{"compound": "Ti3CuAu2", "space_group": "P21/m, No. 11", "method": "r2SCAN", "ρ [g cm⁻³]": 10.41, "E_hull (compound itself excluded from the hull) [meV atom⁻¹]": 19, "cohesive energy (E_coh) [eV per atom]": 4.49, "total DOS at the Fermi energy [per eV per atom]": 0.68}
{"compound": "akimotoite (MgSiO3)", "space_group": "R-3", "method": "PBEsol", "ρ [g cm⁻³]": 3.773, "mean distance to the closest neighbouring atom [Å]": 1.818, "unit-cell parameter a [Å]": 4.748, "lattice parameter c [Å]": 13.58, "mean separation ⟨d⟩ between silicon and its 6 closest neighbors [Å]": 1.803, "measured": "density 3.8 g/cm³ (akimotoite), a = 4.728, c = 13.559 Å (ilmenite type)"}